Simulation summary

| Formula | Space group | Case | Functional | Remark | Result |
|---|---|---|---|---|---|
| hexagonal Sr (0001) on top of fcc Rh (111) | - | - | r²SCAN+rVV10 | - | ideal work of separation (W<sub>sep</sub>) 2.91 J/m²; closest atomic contact across the interface 2.67 Å; contact potential difference (CPD) -2.26 eV |
| Zr2RuSi2 | Immm | +1% uniaxial strain along [001] | PET-OMat-S (machine-learned potential) | - | lowest Γ-point phonon frequency excluding acoustic modes (imaginary reported as negative) 154.7 cm^-1 |
| BaBAsS<sub>4</sub> | Pnma, No. 62 | - | r²SCAN+rVV10 and r²SCAN | - | effective LO phonon energy ħω_LO 25 meV |
| K6Au2HgO | C2/m | - | DFT-r2SCAN | - | interband contribution to ε<sub>2</sub> at 0.5 eV 18; interband contribution to ε<sub>2</sub> at 0.75 eV 10; interband contribution to ε<sub>2</sub> at 1 eV 7.9; interband contribution to ε<sub>2</sub> at 1.25 eV 5.5; interband contribution to ε<sub>2</sub> at 1.5 eV 3.8; interband contribution to ε<sub>2</sub> at 2 eV 4.1 |
| NaPd3Ge2 | P6/mmm | (20-21) surface | DFT-r2SCAN | - | surface energy per unit area 0.93 J/m² |
| BaCd<sub>2</sub>(AsO<sub>4</sub>)<sub>2</sub> | R-3, No. 148 | - | DFT-r2SCAN | - | first-neighbor distance r(As–O) 1.66 Å; first-neighbor distance r(Cd–O) 2.25 Å; first-neighbor distance r(Ba–O) 2.95 Å |
| Tl<sub>2</sub>HgGeTe<sub>4</sub> | I-42m, No. 121 | mobile holes (h⁺) | HSE06+SOC | - | highest power factor normalised by the relaxation time at 600 K with a Seebeck coefficient of magnitude no less than 100 microvolts per K 8.4 ×10¹⁰ W/(m K² s); highest power factor normalised by the relaxation time at 900 K with a Seebeck coefficient of magnitude no less than 100 microvolts per K 17 ×10¹⁰ W/(m K² s) |
| CoFeSe<sub>2</sub> | P-4m2, No. 115 | - | HSEsol | - | calculated smallest direct gap 2.63 eV; calculated band gap including spin-orbit coupling 2.47 eV; density 5.09 g/cm3; energy relative to competing phases -29 meV atom⁻¹ |
| Rb<sub>2</sub>ReCl<sub>6</sub> | Fm-3m, No. 225 | point defect He<sub>i</sub><sup>×</sup>, 36-atom cell, from the pure elements | PET-OMat-S (machine-learned potential) | not the ground state | energy of formation 0.19 eV |
| Cu2ZnGeSe2S2 | Pmn21 | F on S's site, site 2a at 0 0.34 0.11, in the growth that favours it most | r²SCAN with HSE06 band edges | - | defect formation energy at mid-gap 1.62 eV |
| AlBSb<sub>2</sub> | Pmn2<sub>1</sub>, No. 31 | - | DFT-r2SCAN | - | lowest Γ-point phonon frequency excluding acoustic modes (imaginary reported as negative) 41.69 cm^-1 |
| KGaPo2 | I4/mcm | - | r²SCAN shifted to the HSE06 gap+SOC | - | calculated onset energy in excess of the band gap E<sub>g</sub> 1.00 eV; direct absorption edge (α = 10 μm⁻¹) 1.62 eV; 589 nm absorption coefficient due to k-conserving transitions 37 per μm; ideal solar cell efficiency for a 0.5 μm thick absorber with direct absorption only 4.3 % |
| Y<sub>2</sub>IrSn<sub>4</sub> | Amm2, No. 38 | - | DFT-r2SCAN | - | ρλ along the worst axis 47.4 ×10⁻¹⁶ Ω m² |
| Pd8Sn2As | P4/mmm | - | DFT-r2SCAN | - | unscreened intraband plasma energy 3.21 eV; lowest of the three principal unscreened plasma energies 3.10 eV; localized surface plasmon resonance quality factor −ε<sub>1</sub>/ε<sub>2</sub> at 633 nm 0.28; solar absorptance of an opaque sample 37 %; visible transmittance T<sub>vis</sub> at a film thickness of 10 nm 20 %; width of the photon-energy range with hyperbolic dispersion 0.00 eV |
| PrNiP | P6<sub>3</sub>/mmc, No. 194 | - | DFT-r2SCAN | - | C<sub>abs</sub>/V of a small sphere in water (400–700 nm) 18 μm²/μm³; C<sub>abs</sub>/V of a small sphere in water (700–1350 nm) 7.9 μm²/μm³ |
| Pb<sub>3</sub>HgSe<sub>3</sub>Te | R3m, No. 160 | - | MACE-MPA-0 (machine-learned potential) | - | formation energy per atom -0.39 eV per atom |
| C26H24MnN6O2S2 | P-1 | (001) surface, ending in half a plane of Mn over H, CN, N, C, C2H and HN, from the bulk band edges | DFT-HSE06 | - | E<sub>vac</sub> − E<sub>VBM</sub> 6.34 eV |
| Ti<sub>4</sub>InGe<sub>7</sub> | I-4m2, No. 119 | - | DFT-r2SCAN | - | interband contribution to ε<sub>2</sub> at 0.5 eV 40; interband contribution to ε<sub>2</sub> at 0.75 eV 47; interband contribution to ε<sub>2</sub> at 1 eV 38; interband contribution to ε<sub>2</sub> at 1.25 eV 36; interband contribution to ε<sub>2</sub> at 1.5 eV 29; interband contribution to ε<sub>2</sub> at 2 eV 30 |
| TaNi3Al2 | P4/mmm | - | SevenNet-0 (machine-learned potential) | - | lowest Γ-point phonon frequency excluding acoustic modes (imaginary reported as negative) 74.87 cm^-1 |
| MgBiSbF12 | P1 | +3% biaxial strain in the (001) plane | HSE06+D3(BJ) | without LO-TO splitting | maximum zone-center phonon frequency (no LO-TO splitting) 705 cm^-1 |
| AgInGeTe<sub>4</sub> | I-4, No. 82 | - | r²SCAN+rVV10 | - | square root of the c-axis mean-square displacement (MSD) of Te at 298 K 0.125 Å; u<sub>rms</sub>,⊥c(Te, 298 K) 0.121 Å |
| Hf<sub>2</sub>Mo<sub>4</sub>Ga<sub>3</sub>C<sub>3</sub> | C2/c, No. 15 | - | DFT-r2SCAN | - | first-neighbor distance r(Mo–C) 2.10 Å; first-neighbor distance r(Hf–C) 2.26 Å; first-neighbor distance r(Mo–Ga) 2.75 Å |
| TiMoS<sub>2</sub>Te<sub>2</sub> | P3m1, No. 156 | - | rVV10 | without LO-TO splitting | maximum zone-center phonon frequency (no LO-TO splitting) 374 cm^-1 |
| Hf2B3 | Cmcm | - | r²SCAN+rVV10 | - | magnetic moment per atom 0.00 μ_B/atom |